DFT results

first-order quasi-harmonic phonons in HSE06 (with r²SCAN's k-mesh correction) gives Mg4B6O13 (I-43m) an orientationally averaged CLTE at room temperature calculated with HSE06 of 3.0 ppm/K, a HSE06 average coefficient of linear thermal expansion between 300 and 1000 K of 5.3 ppm/K, an average Grüneisen parameter at room temperature (HSE06) of 0.67, a HSE06-calculated thermal pressure slope α_V·K_T at room temperature of 1.62 MPa/K, a K_R (300 K, HSE06) of 177.8 GPa and a HSE06 isobaric heat capacity at room temperature of 308 J/(mol K).
r²SCAN+rVV10 predicts that tetragonal Ca3BiTe4 (I4/mmm) has an E_hull of 84 meV/atom, an E_coh per atom of 3.82 eV/atom, an electronic density of states at the Fermi level N(E_F) of 0.10 per eV per atom, an unrenormalised electronic heat capacity coefficient of 1.84 mJ/(mol K²), a ρ of 5.33 g/cm³ and a formation energy with SOC of -1.430 eV/atom.
r2SCAN meta-GGA predicts that rhombohedral Sc6O2N (R-3) has an E_hull of 101 meV/atom, an E_coh per atom of 5.69 eV/atom, an electronic density of states at the Fermi level N(E_F) of 0.43 per eV per atom, an unrenormalised electronic heat capacity coefficient of 9.18 mJ/(mol K²) and a ρ of 3.68 g/cm³.
r2SCAN meta-GGA predicts that orthorhombic Ba3CaMg (Cmcm) has an E_hull of 75 meV/atom, an E_coh per atom of 1.95 eV/atom, an electronic density of states at the Fermi level N(E_F) of 0.83 per eV per atom, an unrenormalised electronic heat capacity coefficient of 9.80 mJ/(mol K²) and a ρ of 3.05 g/cm³.
r2SCAN meta-GGA gives cubic Ag3(SeO4)F (P-43m) a vibrational contribution to the entropy at 50 K of 64.8 J/(mol K), a vibrational contribution to the entropy at 100 K of 135.9 J/(mol K), a vibrational contribution to the entropy at 200 K of 236.7 J/(mol K), a vibrational contribution to the entropy at 298 K of 307.8 J/(mol K), a vibrational contribution to the entropy at 600 K of 449.1 J/(mol K) and a vibrational contribution to the entropy at 1000 K of 558.9 J/(mol K).
r2SCAN meta-GGA predicts that orthorhombic CaNiPt (Imma) has an E_hull of 0.0 meV/atom, an E_coh per atom of 4.80 eV/atom, an electronic density of states at the Fermi level N(E_F) of 0.88 per eV per atom, an unrenormalised electronic heat capacity coefficient of 6.24 mJ/(mol K²), a ρ of 9.69 g/cm³ and a formation energy with SOC of -0.653 eV/atom.
r²SCAN+rVV10 predicts that rhombohedral CdGaSbSe (R3m) has a vibrational contribution to the entropy at 50 K of 28.0 J/(mol K), a vibrational contribution to the entropy at 100 K of 66.8 J/(mol K), a vibrational contribution to the entropy at 200 K of 124.0 J/(mol K), a vibrational contribution to the entropy at 298 K of 161.2 J/(mol K), a vibrational contribution to the entropy at 600 K of 229.2 J/(mol K) and a vibrational contribution to the entropy at 1000 K of 280.0 J/(mol K).
PET-OMAD-S (machine-learned potential) predicts that trigonal CaBe2P2 (P-3m1) has an entropy at 298.15 K of 92.95 J/(mol K).
PBEsol+DMFT gives tetragonal YRu4Si6 (I-42m) (-4.5% [110] uniaxial strain) a Sommerfeld coefficient of 15.39 mJ/(mol K²).
r2SCAN meta-GGA predicts that tetragonal Zr8Pd3Cu (P4/mmm) has an E_hull of 3 meV/atom, an E_coh per atom of 5.54 eV/atom, an electronic density of states at the Fermi level N(E_F) of 0.62 per eV per atom, an unrenormalised electronic heat capacity coefficient of 17.4 mJ/(mol K²) and a ρ of 7.75 g/cm³.
r2SCAN meta-GGA predicts that tetragonal Ba2AgAl7 (P-4m2) has an E_hull of 20 meV/atom, an E_coh per atom of 3.48 eV/atom, an electronic density of states at the Fermi level N(E_F) of 0.35 per eV per atom, an unrenormalised electronic heat capacity coefficient of 8.4 mJ/(mol K²) and a ρ of 4.02 g/cm³.
r²SCAN+rVV10 gives a-ZrAlOxNy (Zr:Al = 61:39, O:N = 56:44) (remark: a learned potential made the glass) a vibrational entropy at room temperature of 2.01 k_B per atom and a zero-point energy of 76.9 meV/atom.
PET-MAD, harmonic, at constant volume, on a structure that the potential relaxed and DFT didn't gives orthorhombic CaScCF (Pmmn) a harmonic vibrational heat capacity at T = 298 K using a machine-learning force field (MLFF) of 84.0 J/(mol K).
r2SCAN meta-GGA gives orthorhombic BaAgZnIn2 (Imm2) an E_hull of 57 meV/atom, an E_coh per atom of 2.60 eV/atom, an electronic density of states at the Fermi level N(E_F) of 0.62 per eV per atom, an unrenormalised electronic heat capacity coefficient of 7.30 mJ/(mol K²) and a ρ of 6.82 g/cm³.
PET-MAD, harmonic, on a structure that the potential relaxed and DFT didn't gives MgPtMoO6 (I41/amd) an upper-to-lower edge frequency ratio of the lowest phonon band gap (machine-learning potential, 1 if no gap) of 1.04, a zero-point vibrational energy (ZPVE) from a machine-learning interatomic potential of 71.9 meV/atom and a harmonic lattice entropy at 298 K from ML force field phonons of 171.0 J/(mol K).
PBEsol+DMFT gives tetragonal Nb4Re (I4/m) a Sommerfeld coefficient of 9.940 mJ/(mol K²).